DFT results

Compound, Space group, Functional, Remark, Result
Rh4AlGa3Ge2, Cm, DFT (r2SCAN), -, unit cell volume 309.0 Å³; number of atoms in the cell 20
Ta4W, R-3m, PET-OMAD-S (machine-learned potential), -, "unit cell volume (hexagonal axes, Z = 3) 258.2 Å³; volume per atom 17.22 Å³"
NaLiLuSbS4, P2/m, DFT (r2SCAN), -, unit cell volume (Z = 1) 168.5 Å³
orthorhombic SrPbO3, Pnma, HSE06+D3, -, unit cell volume 283.4 Å³; number of atoms in the cell 20
cubic Laves phase LaIr2, -, PBEsol+D3(BJ), -, unit cell volume (24 atoms) 432.2 Å³; volume per atom 18.01 Å³
Au5Se, P-62m, MACE-MPA-0 (machine-learned potential), -, unit cell volume 112.5 Å³; number of formula units Z 1
LiBaFeSe3, C2/m, r2SCAN+rVV10, -, unit cell volume (Z = 4) 602.4 Å³; volume per atom 25.10 Å³
CaPbTi2O6, P4/mmm, DFT-LDA, -, unit cell volume 114.0 Å³; number of formula units Z 1
Mg3Ir2RhIn3, P-62m, SevenNet-l3i5 (machine-learned potential), -, unit cell volume 160.6 Å³; number of formula units Z 1
SrCr6Ge6, Amm2, DFT (r2SCAN), -, unit cell volume 432.4 Å³; number of atoms in the cell 26
Sr2MgMoO6, I4/m, r2SCAN+D3(BJ), -, unit cell volume (20 atoms) 243.3 Å³; volume per atom 12.16 Å³
CsTiO6Cl, P312, DFT (PBEsol), -, unit cell volume 137.1 Å³; number of formula units Z 1
Sr2Zr3O8, C2/m, DFT (r2SCAN), -, unit cell volume (26 atoms) 400.3 Å³
LaBi3Te6, P21/m, r2SCAN+rVV10, -, unit cell volume 712.4 Å³; number of formula units Z 2
SnBiSbTe4, C2/m, r2SCAN+rVV10, -, unit cell volume (Z = 4) 934.1 Å³
CeCo2Al3, P6/mmm, DFT (r2SCAN), doubtful, unit cell volume (Z = 1) 96.33 Å³; volume per atom 16.05 Å³
RbYTe2, P63/mmc, r2SCAN+rVV10, -, unit cell volume 295.5 Å³; number of atoms in the cell 8
H4B2O4, P21/c, "PET-MAD (a learned potential that was trained on r2SCAN), at its own relaxed structure and not DFT's", -, unit cell volume (40 atoms) 354.8 Å³
Li4TiS4, I-4, DFT (r2SCAN), -, unit cell volume 376.9 Å³; number of formula units Z 2; volume per atom 20.94 Å³
SnB2O5, P21/c, DFT (r2SCAN), -, unit cell volume (Z = 4) 271.4 Å³; volume per atom 8.480 Å³
MoVS4, P-6m2, rev-vdW-DF2, -, unit cell volume (6 atoms) 104.7 Å³
W2O5, Pmma, r2SCAN+U, -, unit cell volume 188.0 Å³; number of formula units Z 2; volume per atom 13.43 Å³
Sr3Au2Si4, C2/m, DFT (r2SCAN), -, unit cell volume 432.0 Å³; number of atoms in the cell 18
HfTa2C3, P-3m1, DFT (PBEsol), -, unit cell volume (6 atoms) 67.95 Å³